Simulation summary

At the MACE-MPA-0 (machine-learned potential) level, Mg2ZrCu4Ge (magnesium zirconium copper germanide) (space group No. 123) shows a lowest optical phonon frequency at Γ (imaginary shown as negative) of 62.36 cm⁻¹.
According to PET-OMat-S (machine-learned potential), ordered CdS0.2Te0.8 (space group No. 160) has a lowest optical phonon frequency at Γ (imaginary shown as negative) of 21.25 cm⁻¹.
At the vdW-DF3-opt2 level, the Ti-Fe-Co-Ga compound TiFeCoGa (space group No. 216) shows a lowest optical phonon frequency at Γ (imaginary shown as negative) of 241.8 cm⁻¹.
According to PBEsol, ordered Ta2Ge0.5Si0.5N (space group No. 187) has a lowest optical phonon frequency at Γ (imaginary shown as negative) of 78.86 cm⁻¹, a basal-plane resistivity due to electron-phonon scattering at room temperature of 37.03 μΩ cm, a phonon-limited electrical resistivity ρc at room temperature of 29.25 μΩ cm, an electron-phonon interaction constant lambda of 0.786 and a conduction-electron mean free path at room temperature of 3.899 nm.